Simulation summary

ferroelectric lithium tantalate (R3c) | MACE-MPA-0+D3(BJ) (machine-learned potential) | unit-cell volume (hexagonal axes, 30 atoms) 317.2 Å³
As₂FeV (Pmn2₁) | MACE-MPA-0 (machine-learned potential) | unit-cell volume 116.4 Å³ | number of formula units Z 2
Cd₃PbS₄ (Pm) | HSE | unit-cell volume 221.1 Å³ | number of atoms in the cell 8 | volume per atom 27.64 Å³
Al3NPAs (Imm2) | r2SCAN-L | unit-cell volume 204.1 Å³ | number of formula units Z 2 | volume per atom 17.01 Å³
AsNdSe (Pnma) | r²SCAN | unit-cell volume 292.9 Å³ | number of formula units Z 4 | volume per atom 24.41 Å³
O₇TaY₃ (C222₁) | MACE-MPA-0 (machine-learned potential) | unit-cell volume (Z = 4) 602.7 Å³
silver arsenide (Pmm2) | optB86b-vdW | unit-cell volume 70.83 Å³ | number of formula units Z 1
LaSiZn (P6̄m2) | r²SCAN | unit-cell volume 67.87 Å³ | number of atoms in the cell 3 | volume per atom 22.62 Å³
wurtzite magnesium telluride (P6₃mc) | GGA-PBEsol | unit-cell volume (Z = 2) 133.5 Å³
Ba2TiZrO6 (P4mm) | rigid-ion Morse (force field) (remark: doubtful) | unit-cell volume 137.7 Å³ | number of formula units Z 1
Cd5STe4 (R3m) | GGA-PBEsol | unit-cell volume (hexagonal axes) 966.4 Å³ | number of formula units Z 3
B₂TaV (Pmc2₁) | r²SCAN | unit-cell volume (8 atoms) 81.52 Å³ | volume per atom 10.19 Å³
ordered Ti₄Zn₀.₅Cd₀.₅ (Cmmm) | PET-MAD-S 1.6 (machine-learned potential) | unit-cell volume 347.2 Å³ | number of atoms in the cell 20
Au₂BaP₄ (Fddd) | r²SCAN | unit-cell volume (56 atoms) 1302 Å³ | volume per atom 23.24 Å³
SnSc2S2Te2 (I-4m2) | PET-MAD-S 1.6 (machine-learned potential) | unit-cell volume (Z = 2) 369.2 Å³
Ga₃GeZr₄ (Pmm2) | r²SCAN | unit-cell volume (8 atoms) 152.6 Å³
MnPdNi4 (P-1) | GGA-PBEsol | unit-cell volume (6 atoms) 69.21 Å³
Al₂In₄NSb₅ (P3m1) | SevenNet-0 (machine-learned potential) | unit-cell volume (12 atoms) 368.7 Å³ | volume per atom 30.73 Å³
Na3HgRu4O12 (R3) | r²SCAN | unit-cell volume (hexagonal axes, Z = 3) 746.4 Å³
La2O2Se (P-3m1) | r2SCAN+D3(BJ) | unit-cell volume (5 atoms) 102.6 Å³
ordered Sn₀.₅Si₀.₅NbP₃O₁₂ (R3) | r2SCANh | unit-cell volume (hexagonal axes, 102 atoms) 1343 Å³ | volume per atom 13.17 Å³
CdHgS₄Zn₂ (Cm) | GGA-PBEsol | unit-cell volume 352.3 Å³ | number of formula units Z 2
Ba₂CoLa₂O₁₂Te₂ (R3̄) | r²SCAN | unit-cell volume (hexagonal axes, Z = 3) 783.8 Å³
Ba₂H₂I₂OS (Cm) | rVV10 | unit-cell volume (16 atoms) 427.8 Å³